orthorhombic C1 Hf1 Mo3 N3 (#38) | PBEsol+DMFT | Sommerfeld parameter γ: 9.560 mJ/(mol K²)